1. rhombohedral AuGaSeTe in #160: SevenNet-0 (machine-learned potential) volume of the unit cell (hexagonal axes, 12 atoms) 344.7 Å³, volume per atom 28.72 Å³
2. Ba3Li2Zn in P4/mmm: PBEsol volume of the unit cell 223.1 Å³, number of formula units Z 1
3. orthorhombic HfZr2TiO8 in #65: r2SCAN volume of the unit cell 291.4 Å³, number of formula units Z 2, volume per atom 12.14 Å³
4. Au2Mn2AsSb in P4mm: PBEsol volume of the unit cell 105.9 Å³, number of atoms in the cell 6